## ScZrN2 in C2/m
GGA-PBEsol results
unit cell volume: 91.58 Å³
number of atoms in the cell: 8

## Fr2AgAu5S4 in P-1
PET-MAD-S 1.6 (machine-learned potential) results
remark: doubtful: it relaxed to a cell whose proportions differ from the given one's by over 8%
volume of the conventional unit cell: 371.3 Å³
number of atoms in the cell: 12
volume per atom: 30.95 Å³